We ran r²SCAN with independent particles and HSE06's gap, where absorption reaches 1 per μm on Cu3Ga3SiSe8 (P-4) and found that its photon energy at which the absorption coefficient reaches 1 μm⁻¹ is 2.02 eV.
We ran r²SCAN with independent particles and G0W0's gap, where absorption reaches 1 per μm on In2SiS3 (P-1) (gap: G0W0, wavelength: 589, thickness: 500) (remark: by direct transitions alone, 0.29 eV above the indirect gap) and found that its photon energy at which the absorption coefficient reaches 1 μm⁻¹ is 2.69 eV.
When SmCuO3 (R-3c, No. 167) is calculated with r²SCAN+U with independent particles and r²SCAN+U's gap, where absorption reaches 1 per μm (remark: by direct transitions alone, 0.28 eV above the indirect gap), the photon energy at which the absorption coefficient reaches 1 μm⁻¹ is 1.16 eV.
We ran r²SCAN+U with independent particles and r²SCAN+U's gap, where absorption reaches 1 per μm on CuV5O12 (C2/m, No. 12) and found that its photon energy at which the absorption coefficient reaches 1 μm⁻¹ is 0.56 eV.